Simulation summary

When GeAsSe (C2/m) is calculated with HSE06 with spin-orbit coupling, the E<sub>inv</sub> (HSE06, negative for inverted bands) is 1.20 eV, the energy gap E<sub>g</sub> from HSE06 with spin-orbit interaction is 0.96 eV and the topological gap (HSE06) is 0.00 eV.